r²SCAN run on Sc₂Pd₂Ga (space group C2/c) finished: electric field gradient (EFG) Vzz at scandium nuclei = -1.68 ×10²¹ V/m², electric field gradient asymmetry η at the scandium nucleus = 0.92, absolute value of the nuclear quadrupole coupling constant of scandium = 8.96 MHz, highest ν_NQR(Sc) = 1.75 MHz, electric field gradient (EFG) Vzz at palladium nuclei = 11.8 ×10²¹ V/m², electric field gradient asymmetry η at the palladium nucleus = 0.72
r²SCAN run on AgCoS₂ (space group R3̄m) finished: electric field gradient (EFG) Vzz at silver nuclei = -20.3 ×10²¹ V/m², electric field gradient asymmetry η at the silver nucleus = 0.00, electric field gradient (EFG) Vzz at cobalt nuclei = 3.51 ×10²¹ V/m², electric field gradient asymmetry η at the cobalt nucleus = 0.00, absolute value of the nuclear quadrupole coupling constant of cobalt = 35.6 MHz, highest ν_NQR(Co) = 7.63 MHz
r²SCAN run on Mo2Rh9Ir (space group P-1) finished: electric field gradient (EFG) Vzz at molybdenum nuclei = 1.80 ×10²¹ V/m², electric field gradient asymmetry η at the molybdenum nucleus = 0.71, absolute value of the nuclear quadrupole coupling constant of molybdenum = 0.957 MHz, highest ν_NQR(Mo) = 0.266 MHz
r²SCAN run on Sr₃(BO₃)P (space group P6₃/mmc) finished: electric field gradient (EFG) Vzz at boron nuclei = 2.78 ×10²¹ V/m², electric field gradient asymmetry η at the boron nucleus = 0.00, absolute value of the nuclear quadrupole coupling constant of boron = 2.73 MHz, highest ν_NQR(B) = 1.36 MHz, electric field gradient (EFG) Vzz at phosphorus nuclei = -2.02 ×10²¹ V/m², electric field gradient asymmetry η at the phosphorus nucleus = 0.00
r2SCAN+rVV10 run on KCdSbTe₃ (space group P2₁/m) finished: electric field gradient (EFG) Vzz at antimony nuclei = -8.02 ×10²¹ V/m², electric field gradient asymmetry η at the antimony nucleus = 0.06, absolute value of the nuclear quadrupole coupling constant of antimony = 105 MHz, highest ν_NQR(Sb) = 31.6 MHz
r2SCAN+rVV10 run on CsHgBr₂F (space group P2₁/m) finished: electric field gradient (EFG) Vzz at cesium nuclei = 6.58 ×10²¹ V/m², electric field gradient asymmetry η at the cesium nucleus = 0.65, absolute value of the nuclear quadrupole coupling constant of cesium = 0.546 MHz, highest ν_NQR(Cs) = 0.112 MHz, electric field gradient (EFG) Vzz at fluorine nuclei = 12.0 ×10²¹ V/m², electric field gradient asymmetry η at the fluorine nucleus = 0.11
r²SCAN run on CaRh₂In₂ (space group P4/mbm) finished: electric field gradient (EFG) Vzz at indium nuclei = -6.47 ×10²¹ V/m², electric field gradient asymmetry η at the indium nucleus = 0.16, absolute value of the nuclear quadrupole coupling constant of indium = 121 MHz, highest ν_NQR(In) = 20.1 MHz
r²SCAN run on Nb₂VCo₃ (space group P6₃/mmc) finished: electric field gradient (EFG) Vzz at niobium nuclei = 1.54 ×10²¹ V/m², electric field gradient asymmetry η at the niobium nucleus = 0.49, absolute value of the nuclear quadrupole coupling constant of niobium = 11.9 MHz, highest ν_NQR(Nb) = 1.95 MHz, electric field gradient (EFG) Vzz at vanadium nuclei = -2.56 ×10²¹ V/m², electric field gradient asymmetry η at the vanadium nucleus = 0.38